Calculated properties

With CHGNet 0.3.0 (machine-learned potential), we obtain for lanthanum titanium scandium oxide (La2TiScO6) [P4/mmm, no. 123] a conventional cell volume of 130.3 Å³, a number of atoms in the cell of 10 and a volume per atom of 13.03 Å³.
Calculations on scandium zirconium cobalt silicide (Sc3Zr5Co4Si8) [Pm, no. 6] with r2SCAN yield a cell volume V of 321.0 Å³, a number of formula units Z of 1 and a volume per atom of 16.05 Å³.
Calculations on the Mg-Zr-Al compound MgZr6Al [Amm2, no. 38] with PET-OMAD-S (machine-learned potential) yield a unit-cell volume (Z = 6) of 1005 Å³.
With r2SCAN+rVV10, we obtain for Mg5Te4Se [P3m1, no. 156] a cell volume (20 atoms) of 637.2 Å³ and a volume per atom of 31.86 Å³.
Calculations on SrPdNiZn [R3m] with BEEF-vdW yield a unit cell volume (hexagonal axes, 12 atoms) of 262.4 Å³.
Calculations on sodium bismuth hafnium oxide (NaBiHf2O6) [R3, no. 146] with r2SCAN+rVV10 yield a volume of the conventional unit cell (hexagonal axes, Z = 3) of 397.5 Å³.
With r2SCAN+rVV10, we obtain for molybdenum phosphide (Mo5P3) [Pmmn, no. 59] a unit cell volume (16 atoms) of 234.6 Å³.
Calculations on the Co-Ni-In compound Co5NiIn2 [I4/mmm, no. 139] with SevenNet-0 (machine-learned potential) yield a volume of the unit cell (16 atoms) of 210.2 Å³.
Calculations on the Ba-Ca-Pd-Zn compound BaCaPd4Zn4 [Cmmm, no. 65] with MACE-MPA-0 (machine-learned potential) yield a volume of the conventional unit cell of 415.9 Å³ and a number of formula units Z of 2.
Calculations on zinc-blende SiGe [F-43m] with PBEsol yield a unit cell volume (8 atoms) of 169.8 Å³ and a volume per atom of 21.23 Å³.
Calculations on Ag2CuSbSe4 [I-4] with r2SCAN+rVV10 yield a unit cell volume (16 atoms) of 405.6 Å³.
Calculations on WC-type TaC [P-6m2] with LDA yield a unit-cell volume of 22.17 Å³ and a number of formula units Z of 1.
Calculations on barium strontium zinc nitride (BaSrZnN2) [I4mm, no. 107] with MS0 yield a unit cell volume of 208.4 Å³, a number of atoms in the cell of 10 and a volume per atom of 20.84 Å³.
Calculations on lanthanum chromium sulfide (LaCr6S8) [R-3, no. 148] with r2SCAN yield a unit cell volume (hexagonal axes, Z = 3) of 833.9 Å³.
With r2SCAN+rVV10, we obtain for mercury cadmium selenide (HgCd3Se4) [P-43m, no. 215] a unit cell volume of 228.3 Å³ and a number of formula units Z of 1.
Calculations on 2H-AlP with PBEsol yield a volume of the conventional unit cell of 81.88 Å³, a number of formula units Z of 2 and a volume per atom of 20.47 Å³.